## trigonal BaScRhO₆ [P-31c], -3% biaxial strain in the (0001) plane
PBEsol+DMFT results
largest lasting moment of a d shell in the paramagnet: 0.537 μB
largest instantaneous moment of a d shell: 1.643 μB

## CsHgUBr6 [P-31c]
r²SCAN+U results
energy above hull: 132 meV/atom
density: 4.42 g/cm³